## Y4Si3H4Br4F10 (space group P-1, No. 2)
r2SCAN with independent particles and HSE06's gap results
spread of the onset of absorption between polarisations: 2.41 eV
electronic permittivity by independent particles: 3.26
limiting solar efficiency of a film 500 nm thick: 2.8 %
absorption coefficient at 589 nm: 0.00 per μm